Simulation summary

Crystal & Symmetry & System & Functional & Remark & Result \\
\hline
ytterbium oxysulfide & #164 & - & HSE & - & calculated smallest valence-to-conduction band separation at the same k-point 3.11 eV \\
Al0.125Ga0.875As/In0.125Al0.875P0.75Sb0.25 on GaAs(001) & - & - & HSE06 + SOC & - & ΔE$_c$ (In$_{0.125}$Al$_{0.875}$P$_{0.75}$Sb$_{0.25}$ relative to Al$_{0.125}$Ga$_{0.875}$As) -0.128 eV; ΔE$_v$ (Al$_{0.125}$Ga$_{0.875}$As relative to In$_{0.125}$Al$_{0.875}$P$_{0.75}$Sb$_{0.25}$) 0.151 eV; calculated E$_g$(Al$_{0.125}$Ga$_{0.875}$As) 1.44 eV; calculated E$_g$(In$_{0.125}$Al$_{0.875}$P$_{0.75}$Sb$_{0.25}$) 1.46 eV \\
Bi2 Ir1 & C2/m & - & GGA-PBEsol & - & elastic Debye temperature θ$_D$ 125.4 K \\
Zr$_2$InN MAX phase & - & biaxially strained by -1% in the (11-20) plane & r²SCAN & - & softest optical mode frequency at q = 0 (negative if unstable) 68.41 cm^-1 \\
TaWN$_2$ & #187 & -3.6% biaxial strain in (0001), no Poisson relaxation & GGA-PBEsol & - & electronic density of states near the Fermi level (within about 0.2 eV) 0.352 states/eV per atom; average Fermi velocity 6.438 10⁵ m/s; E(ε) − E(0) 82.48 meV per atom; mean in-plane stress σ$_∥$ (positive = tensile) -38.42 GPa \\
10H-zinc sulfide & #186 & (11-20) surface & the study of adsorption in HSE06+D4 (starting from r²SCAN's structures) & - & E$_{ads}$ of CO (HSE06+D4) -0.43 eV \\
ScMgSn4 & I4/mcm & - & r²SCAN & - & ħω_p 4.56 eV; rms Fermi velocity ⟨v_F²⟩^(1/2) 5.93 ×10⁵ m/s; bulk resistivity × electron mean free path 15.7 ×10⁻¹⁶ Ω m²; plasma frequency along the direction where it is lowest 3.51 eV; largest principal value of ω$_p$ 5.00 eV; resistivity–mean free path product along the best axis 12.9 ×10⁻¹⁶ Ω m² \\
Sr$_3$Cu$_2$In$_7$ & #166 & - & r²SCAN & - & small-sphere absorption in water over the 400–700 nm range 18 μm²/μm³; small-sphere absorption in water over the 700–1350 nm range 4.2 μm²/μm³ \\
SrNiRhAl$_5$ & #44 & - & r²SCAN & - & bare intraband plasma frequency ħω_p 4.67 eV; lowest unscreened intraband plasma energy over electric-field directions 3.79 eV; position of the lowest plasmon resonance 14.67 eV; plasmonic figure of merit −ε′/ε″ at 633 nm 0.41; opaque-surface solar absorptance α$_{sol}$ 38 %; daylight transmittance of a 10 nm film 33 % \\
FeSb$_3$(PO$_4$)$_6$ & #146 & (0001) surface & r²SCAN+U & may be polar & surface energy σ 1.32 J m⁻² \\
lithium ytterbium oxide & #141 & - & r²SCAN & - & mean Li Bader volume 3.5 Å^3; mean Yb Bader volume 11.9 Å^3; mean O Bader volume 16.2 Å^3 \\
rock-salt indium phosphide & #225 & biaxially strained by +1% in the (110) plane & TASK & - & electronic density of states near the Fermi level (within about 0.2 eV) 0.468 states/eV per atom; average Fermi velocity 6.790 10⁵ m/s \\